BaSn2 (P-3m1, No. 164), temperature: 300 by Boltzmann equation in r2SCAN+rVV10 (remark: without scattering by electrons; metallic, and in good metals electrons carry most of the heat; the lattice part leaves out scattering by electrons, so may be too high) → mean lattice thermal conductivity in r2SCAN with dispersion forces at 300 K 9.28 W/(m K), lattice thermal conductivity in its worst direction at 300 K by the Boltzmann equation in r2SCAN 8.28 W/(m K), ratio of the best direction's lattice thermal conductivity to the worst's at 300 K by the Boltzmann equation in r2SCAN 1.18